DFT results

Crystal; Symmetry; Method; Remark; Magnetic moment [μB/formula unit]
monoclinic NiMgP2S6; P2_1; r2SCAN+rVV10; -; 0.00
tetragonal silica (SiO2); I4/m; r2SCAN; -; 0.00
Sc2Ir3Al; Cmmm; r2SCAN; -; 0.00
trigonal VTi4Ge3; P-31m; r2SCAN; -; 0.54
MgSc2HfSe6; R3; r2SCAN; -; 0.00
cubic AlV6Ge; Pm-3; r2SCAN; the magnetic order is undecided; 2.38
FeNi2Al4; I4/mmm; r2SCAN; another spin order may be lower; 1.48
A15 V3Ge; Pm-3n; revTPSS; -; 0.00